When HfTa₄C₄P in I4/mmm is calculated with PBEsol, the cell volume V is 244.1 Å³ and the number of formula units Z is 2.

When LaS in I4/mmm is calculated with PBE, the unit cell volume (Z = 2) is 102.4 Å³ and the volume per atom is 25.59 Å³.

We ran PET-OMat-S (machine-learned potential) on Tl in P6₃/mmc and found that its unit-cell volume (2 atoms) is 63.06 Å³ and its volume per atom is 31.53 Å³.

When La₃Y₂LuSe₃S₃ in Cm is calculated with HSE06, the unit cell volume is 579.1 Å³ and the number of atoms in the cell is 24.

We ran r²SCAN+rVV10 on Cd₂PbSb₂ in P-3m1 and found that its unit cell volume (Z = 1) is 145.7 Å³.

When CuBi₂MnO₆ in C2/m is calculated with HSE06 (remark: not the ground state), the volume of the unit cell (Z = 2) is 243.0 Å³ and the volume per atom is 12.15 Å³.

We ran PBEsol on Au₄InAs in F-43m and found that its unit cell volume is 467.5 Å³ and its number of atoms in the cell is 24.

We ran r²SCAN on YTaAl in P4/nmm and found that its volume of the conventional unit cell is 135.6 Å³ and its number of atoms in the cell is 6.

We ran PET-OMat-S+D3(BJ) (machine-learned potential) on C₇H₇ClO₄ in P-1 and found that its unit cell volume is 382.6 Å³ and its number of atoms in the cell is 38.

When Tl4Y3BiTe8 in R-3m is calculated with r²SCAN+rVV10, the unit cell volume (hexagonal axes) is 1650 Å³ and the number of formula units Z is 3.

When FeB-type TiSi is calculated with PET-OMATPES (a learned potential that was trained on r²SCAN), at its own relaxed structure and not DFT's, the unit cell volume (Z = 4) is 118.1 Å³.

We ran rVV10 on Nb2Sn3Se10 in C2/m and found that its cell volume is 792.3 Å³ and its number of formula units Z is 2.

We ran PET-OMat-S (machine-learned potential) on TlNaCu₂Se₂ in P-3m1 and found that its unit cell volume (Z = 1) is 134.2 Å³.

We ran PET-OMat-S (machine-learned potential) on La₄FeCuO₈ in Cmmm and found that its cell volume is 413.8 Å³ and its number of formula units Z is 2.

We ran PBEsol on HfSi5C6 in P3m1 and found that its conventional cell volume is 134.0 Å³ and its number of formula units Z is 1.

We ran r²SCAN+rVV10 on Tl₅BrF₄ in C2/m and found that its conventional cell volume is 463.4 Å³, its number of formula units Z is 2 and its volume per atom is 23.17 Å³.